MgNb4S8 (P6_3/mmc) by r²SCAN => compression modulus 66 GPa
CaSc3Fe (Pm-3m) by r²SCAN => Curie point temperature 289 K, magnetic transition temperature (MFA) 353 K, Weiss temperature 353 K